DFT results

With the Bethe-Salpeter equation for an X-ray absorption spectrum (on r2SCAN's bands), we obtain for NOF3 (R3m) (element: N) a N K-edge XANES first-peak cross section (BSE) of 17.81 Mb.